Compound, Symmetry, Method, Result
B2Cl3I3, "Pm, No. 6", DFT-LDA, unit cell volume 241.9 Å³; number of formula units Z 1
MnSe, P63mc, r2SCAN+rVV10, volume of the unit cell 98.52 Å³; number of atoms in the cell 4
MgInAlSe4, "I-4, No. 82", PET-OMAD-S (machine-learned potential), volume of the unit cell (Z = 2) 373.6 Å³
Cs3Mn4P3Cl2, "P4/mmm, No. 123", r2SCAN meta-GGA, volume of the unit cell 313.2 Å³; number of atoms in the cell 12; volume per atom 26.10 Å³